{"formula": "Cu7Nb", "sg": "Fm-3m, No. 225", "xc": "r2SCAN meta-GGA", "unit cell volume (Z = 4) [Å³]": 404.3}